Computed values

r²SCAN gives Ni3Cu5 [P4mm] (uniaxial [110] strain of -1%) a mean lateral strain ε_lat of 0.345 %.
r²SCAN predicts that ordered Ga0.2Al0.8N [I4/m] (uniaxial [001] strain of +0.5%) has a mean lateral strain ε_lat of -0.144 %.
r²SCAN predicts that mu-Ta7Co6 (uniaxial [0001] strain of +2%) has a mean lateral strain ε_lat of -0.542 %.